formula	symmetry	functional	result
Co$_2$Rh$_3$Pt$_3$	Pmmm	r2SCAN + SOC	μ$_{orb}$ of Co (spins ∥ b) 0.074 Bohr magnetons; μ$_{orb}$ of Co (spins ∥ a) 0.066 Bohr magnetons
Co$_2$PdGe$_2$	P4/mbm	r2SCAN + SOC	m$_{orb}$(Co) for M ∥ c 0.024 Bohr magnetons
ZrMnSb	Pnma	r2SCAN + SOC	μ$_{orb}$ of Zr (spins ∥ b) -0.001 Bohr magnetons
Mg$_2$Co$_2$Si	P4/mbm	r2SCAN + SOC	μ$_{orb}$ of Co (spins ∥ a) 0.048 Bohr magnetons
CoPd$_{12}$Cu$_3$	P4/mmm	r2SCAN + SOC	m$_{orb}$(Co) for M ∥ c 0.087 Bohr magnetons
Zr$_2$Fe$_2$Ni$_5$	C2/m	r2SCAN + SOC	Zr orbital moment for magnetization along [0.40 0 1] -0.005 Bohr magnetons; Fe orbital moment for magnetization along [0.40 0 1] 0.055 Bohr magnetons
TiCrSi	P$\bar{6}$2m	r2SCAN + SOC	m$_{orb}$(Ti) for M ∥ c -0.006 Bohr magnetons; μ$_{orb}$ of Ti (spins ∥ a) -0.007 Bohr magnetons
NbVIr$_2$	P4/mmm	r2SCAN + SOC	m$_{orb}$(V) for M ∥ c 0.020 Bohr magnetons; μ$_{orb}$ of V (spins ∥ b) 0.009 Bohr magnetons
TiMnRuRh	F$\bar{4}$3m	r2SCAN + SOC	orbital magnetic moment of titanium with spins along [1 $\bar{1}$ 1] -0.004 Bohr magnetons; orbital magnetic moment of titanium with spins along [110] -0.001 Bohr magnetons
FeCo2AlC	P4/mmm	r2SCAN + SOC	orbital magnetic moment of cobalt with spins along [1 $\bar{1}$ 0] 0.019 Bohr magnetons; m$_{orb}$(Fe) for M ∥ c 0.046 Bohr magnetons
ScCo$_2$IrB	P4/mmm	r2SCAN + SOC	μ$_{orb}$ of B (spins ∥ a) 0.001 Bohr magnetons
ScTa$_2$Fe$_9$	R$\bar{3}$m	r2SCAN + SOC	m$_{orb}$(Sc) for M ∥ c -0.002 Bohr magnetons; m$_{orb}$(Ta) for M ∥ c -0.042 Bohr magnetons; μ$_{orb}$ of Sc (spins ∥ a) -0.003 Bohr magnetons
RbVBr$_3$	P6$_3$/mmc	r2SCAN + SOC	m$_{orb}$(V) for M ∥ c -0.005 Bohr magnetons; μ$_{orb}$ of V (spins ∥ b) -0.003 Bohr magnetons
Ti$_4$CrSb$_2$	I4/mcm	r2SCAN + SOC	m$_{orb}$(Ti) for M ∥ c -0.002 Bohr magnetons; m$_{orb}$(Cr) for M ∥ c -0.005 Bohr magnetons; μ$_{orb}$ of Ti (spins ∥ a) -0.003 Bohr magnetons; μ$_{orb}$ of Cr (spins ∥ a) -0.010 Bohr magnetons
TiFeNiRh	Pmmm	r2SCAN + SOC	μ$_{orb}$ of Ni (spins ∥ b) 0.022 Bohr magnetons
Li4MnPtO6	C2	r2SCAN + SOC	μ$_{orb}$ of Mn (spins ∥ b) -0.011 Bohr magnetons
Fe$_4$Co	I4/m	r2SCAN + SOC	m$_{orb}$(Co) for M ∥ c 0.063 Bohr magnetons; μ$_{orb}$ of Co (spins ∥ a) 0.061 Bohr magnetons
MgZrCo	Cmcm	r2SCAN + SOC	m$_{orb}$(Zr) for M ∥ c -0.001 Bohr magnetons; m$_{orb}$(Co) for M ∥ c 0.037 Bohr magnetons
ZrNi5	P6/mmm	r2SCAN + SOC	m$_{orb}$(Zr) for M ∥ c -0.003 Bohr magnetons
V$_2$Co$_2$Ir$_2$ZnAl	P$\bar{4}$m2	r2SCAN + SOC	μ$_{orb}$ of Ir (spins ∥ a) 0.006 Bohr magnetons
NbMnNiPt	Pmmm	r2SCAN + SOC	m$_{orb}$(Nb) for M ∥ c -0.020 Bohr magnetons; m$_{orb}$(Pt) for M ∥ c 0.015 Bohr magnetons
La$_2$MnIr$_2$	Immm	r2SCAN + SOC	m$_{orb}$(Mn) for M ∥ c 0.028 Bohr magnetons; m$_{orb}$(Ir) for M ∥ c 0.003 Bohr magnetons
Hf$_4$MnCo$_3$	Pmmm	r2SCAN + SOC	m$_{orb}$(Mn) for M ∥ c 0.006 Bohr magnetons; μ$_{orb}$ of Mn (spins ∥ b) 0.006 Bohr magnetons
Sc$_2$CrCo$_3$	P6$_3$/mmc	r2SCAN + SOC	m$_{orb}$(Sc) for M ∥ c -0.004 Bohr magnetons; m$_{orb}$(Co) for M ∥ c 0.068 Bohr magnetons; μ$_{orb}$ of Co (spins ∥ a) 0.061 Bohr magnetons